TaNbVN₃ (Cm) by r2SCAN+SOC → unit cell volume (12 atoms) 121.4 Å³, volume per atom 10.12 Å³
S (C222₁) by rev-vdW-DF2 → unit cell volume 192.9 Å³, number of atoms in the cell 8, volume per atom 24.12 Å³
MoGeSi (I4mm) by LDA → unit cell volume 82.73 Å³, number of atoms in the cell 6
SbTiO₃ (R3m) by PBEsol → unit cell volume (hexagonal axes) 193.4 Å³, number of atoms in the cell 15
Pt6Si5 (P21/m) by PET-MAD-S 1.6 (machine-learned potential) → unit cell volume (Z = 2) 339.0 Å³
Zr4GaC3 (P63/mmc) by r2SCAN → unit cell volume (Z = 2) 241.1 Å³, volume per atom 15.07 Å³
Ca₂ScTaO₆ (Amm2) by MACE-MPA-0 (machine-learned potential) → unit cell volume 270.7 Å³, number of formula units Z 2
MnTiVO₄ (Imma) by r2SCAN+U → unit cell volume 315.3 Å³, number of atoms in the cell 28